| Compound | Symmetry | Method | Result |
|---|---|---|---|
| Rh2TeO6 | P4_2/mnm | r²SCAN | cell volume (18 atoms) 196.0 Å³ |
| bismuth selenobromide (BiSeBr) | P2_1/m | r²SCAN+D4 | volume of the conventional unit cell (6 atoms) 193.9 Å³ |
| LaCu2GeP | P4/nmm | r²SCAN | volume of the unit cell 172.2 Å³; number of atoms in the cell 10; volume per atom 17.22 Å³ |
| YIrAl | P-62m | WC | unit-cell volume (9 atoms) 168.9 Å³; volume per atom 18.77 Å³ |